Simulation summary

Within r²SCAN, IrBa2KO6 in P21/c, monoclinic is found to have a cell volume of 325.2 Å³, a number of formula units Z of 2 and a volume per atom of 16.26 Å³.

Within PET-OMAD-S+D3(BJ) (machine-learned potential), Sb4Se3Te3 in C2/m is found to have a cell volume of 544.5 Å³ and a number of formula units Z of 2.

Within r2SCANh, Ti5SrO11 in P21/c, monoclinic is found to have a cell volume of 785.4 Å³ and a number of atoms in the cell of 68.

Within PET-OMat-S (machine-learned potential), KCaClBr2 in Cmcm is found to have a cell volume (Z = 4) of 639.6 Å³.

Within HSE, B1 MgTe is found to have a cell volume of 209.0 Å³, a number of formula units Z of 4 and a volume per atom of 26.13 Å³.

Within r2SCAN+U, Ac2YCeO6 in P21/c, monoclinic is found to have a cell volume of 336.8 Å³, a number of atoms in the cell of 20 and a volume per atom of 16.84 Å³.

SiC in Cm, monoclinic was studied in GGA-PBEsol, where its cell volume (16 atoms) equals 172.6 Å³.

SnPd3Se5 in R3, rhombohedral was studied in r²SCAN, where its cell volume (hexagonal axes, 27 atoms) equals 552.9 Å³.

InScGa2O6 in P1, triclinic was studied in r²SCAN, where its cell volume equals 239.9 Å³ and its number of atoms in the cell equals 20.

PtNbSi in Pnma, orthorhombic was studied in r²SCAN, where its cell volume equals 182.3 Å³ and its number of atoms in the cell equals 12.

ThRbTe2Cl in P21/m, monoclinic was studied in r2SCAN+rVV10, where its cell volume (10 atoms) equals 401.4 Å³.

B2PSb in R3m, rhombohedral was studied in r²SCAN, where its cell volume (hexagonal axes, 24 atoms) equals 356.1 Å³ and its volume per atom equals 14.84 Å³.

Within vdW-DF, Al2Cu2NiPtTa2 in P-4m2, tetragonal is found to have a cell volume (Z = 1) of 119.4 Å³.

Within r2SCAN+rVV10, CdSn2O5 in C2/c is found to have a cell volume (32 atoms) of 415.4 Å³ and a volume per atom of 12.98 Å³.

Within r2SCAN+rVV10, Sn4Sc4Ba5NaRb in I4mm, tetragonal is found to have a cell volume of 1212 Å³, a number of formula units Z of 2 and a volume per atom of 40.41 Å³.

cubic GaSb was studied in r²SCAN, where its cell volume equals 230.8 Å³ and its number of formula units Z equals 4.